Calculated properties

## GaBr2O4(ClO2) [P1]
r2SCAN results
density ρ: 3.29 g/cm^3
E_compound − E_competing phases: 347 meV atom⁻¹
crystal binding energy relative to isolated atoms: 2.59 eV/atom

## Mg2SiS4 [Pc]
r2SCAN results
density ρ: 2.17 g/cm^3
E_compound − E_competing phases: 81 meV atom⁻¹
crystal binding energy relative to isolated atoms: 4.09 eV/atom

## Ra2TiO4 [C2/m]
r2SCAN results
density ρ: 7.05 g/cm^3
E_compound − E_competing phases: 21 meV atom⁻¹
crystal binding energy relative to isolated atoms: 5.88 eV/atom

## Li2TlIn [Fm-3m]
PBEsol results
density ρ: 7.17 g/cm^3
DOS at EF: 0.31 per eV per atom

## rhodium(III) oxide(II)
r2SCAN results
density ρ: 8.31 g/cm^3
E_compound − E_competing phases: -33 meV atom⁻¹
crystal binding energy relative to isolated atoms: 4.77 eV/atom
measured: density 8.36 g/cm³ (II, orthorhombic Pbna, 298 K, X-ray density)

## BiOF (bismuth oxyfluoride) [Cmcm]
r2SCAN+D4 results
density ρ: 9.50 g/cm^3
E_compound − E_competing phases: 43 meV atom⁻¹
measured: BiOF (zavaritskite, P4/nmm): density 9.21 g/cm³ (from X-ray cell)

## Tl2Mo2O7 [P-1]
r2SCAN+rVV10 results
density ρ: 6.35 g/cm^3
crystal binding energy relative to isolated atoms: 5.17 eV/atom

## BF3 [P41212]
r2SCAN+D4 results
density ρ: 2.15 g/cm^3
E_compound − E_competing phases: -552 meV atom⁻¹
measured: BF3 (phase not stated): density 1.87 g/cm³ (143 K, solid, relative density)

## Fe3CoN [Pm-3m]
r2SCAN results
density ρ: 7.45 g/cm^3
E_compound − E_competing phases: 133 meV atom⁻¹
crystal binding energy relative to isolated atoms: 4.72 eV/atom
DOS at EF: 0.96 per eV per atom

## UO3 [Pm-3m]
LDA results
density ρ: 6.87 g/cm^3
measured: density 6.69 g/cm³ (δ, cubic)

## AlGeI4Br2 [I-42m]
r2SCAN+rVV10 results
density ρ: 2.71 g/cm^3
E_compound − E_competing phases: 278 meV atom⁻¹
crystal binding energy relative to isolated atoms: 2.48 eV/atom

## La2BiN [P4/nmm]
r2SCAN+rVV10 results
density ρ: 7.57 g/cm^3
E_compound − E_competing phases: -47 meV atom⁻¹
crystal binding energy relative to isolated atoms: 5.47 eV/atom
DOS at EF: 0.06 per eV per atom